Calculated properties

Formula & Symmetry & Case & Functional & Remark & Result \\
\hline
AlTe & P63/mmc & electrons & HSE06 + SOC & - & Seebeck coefficient at 300 K (doping 1e+18 per cm³) -558 μV/K; Seebeck coefficient at 300 K (doping 1e+19 per cm³) -361 μV/K; Seebeck coefficient at 300 K (doping 1e+20 per cm³) -173 μV/K; Seebeck coefficient at 300 K (doping 1e+21 per cm³) -41 μV/K \\
tetragonal InCuSiTe₄ & I-4, #82 & free holes & HSE06 + SOC & - & Seebeck coefficient at 300 K (doping 1e+18 per cm³) 368 μV/K; Seebeck coefficient at 300 K (doping 1e+19 per cm³) 199 μV/K; Seebeck coefficient at 300 K (doping 1e+20 per cm³) 116 μV/K; Seebeck coefficient at 300 K (doping 1e+21 per cm³) 50 μV/K \\
cubic struvite analogue CsMgAsO₄·6H₂O & - & free holes & HSE06 + SOC & The holes are so heavy that they may hop rather than move in bands, which the calculation assumes & Seebeck coefficient at 300 K (doping 1e+18 per cm³) 777 μV/K; Seebeck coefficient at 300 K (doping 1e+19 per cm³) 578 μV/K; Seebeck coefficient at 300 K (doping 1e+20 per cm³) 380 μV/K; Seebeck coefficient at 300 K (doping 1e+21 per cm³) 184 μV/K \\
tetragonal CdCuAgSiS₄ & I-4, #82 & negative charge carriers (e⁻) & HSE06 + SOC & - & Seebeck coefficient at 300 K (doping 1e+18 per cm³) -304 μV/K; Seebeck coefficient at 300 K (doping 1e+19 per cm³) -129 μV/K; Seebeck coefficient at 300 K (doping 1e+20 per cm³) -34 μV/K \\